Calculated properties

| crystal | symmetry | functional | modulus of rigidity (G) [GPa] | E [GPa] | Poisson ratio (ν) | ρ [g/cc] | K [GPa] | universal elastic anisotropy (A_U) |
|---|---|---|---|---|---|---|---|---|
| Mg3Sc | Fm-3m | r2SCAN meta-GGA | 31.5 | 76.9 | 0.22 | 2.18 | 46.1 | 2.6 |